## tetragonal MgScSi [I4/mmm]
r2SCAN results
reflectance (λ = 450 nm): 46 %
reflectance (λ = 550 nm): 51 %
reflectance (λ = 633 nm): 49 %
reflectance (λ = 650 nm): 48 %

## hexagonal In3IrSc3Si2 [P-62m]
r2SCAN results
reflectance (λ = 450 nm): 52 %
reflectance (λ = 550 nm): 46 %
reflectance (λ = 633 nm): 49 %
reflectance (λ = 650 nm): 50 %

## tetragonal Ag2Mg9Ba [I41/amd]
r2SCAN results
reflectance (λ = 450 nm): 75 %
reflectance (λ = 550 nm): 72 %
reflectance (λ = 633 nm): 72 %
reflectance (λ = 650 nm): 72 %

## tetragonal GaIr5Mg2Si2 [P4/mbm]
r2SCAN results
reflectance (λ = 450 nm): 47 %
reflectance (λ = 550 nm): 55 %
reflectance (λ = 633 nm): 56 %
reflectance (λ = 650 nm): 56 %

## hexagonal Hf2CTe [P63/mmc]
r2SCAN results
reflectance (λ = 450 nm): 35 %
reflectance (λ = 550 nm): 45 %
reflectance (λ = 633 nm): 51 %
reflectance (λ = 650 nm): 51 %

## tetragonal Bi4GaSr2 [I4/mmm]
r²SCAN+rVV10 results
reflectance (λ = 450 nm): 70 %
reflectance (λ = 550 nm): 72 %
reflectance (λ = 633 nm): 73 %
reflectance (λ = 650 nm): 73 %

## In4GaBi [P4/mmm]
r2SCAN results
reflectance (λ = 450 nm): 85 %
reflectance (λ = 550 nm): 85 %
reflectance (λ = 633 nm): 85 %
reflectance (λ = 650 nm): 86 %

## Zr5Sb3N [P63/mcm]
r2SCAN results
reflectance (λ = 450 nm): 49 %
reflectance (λ = 550 nm): 49 %
reflectance (λ = 633 nm): 54 %
reflectance (λ = 650 nm): 55 %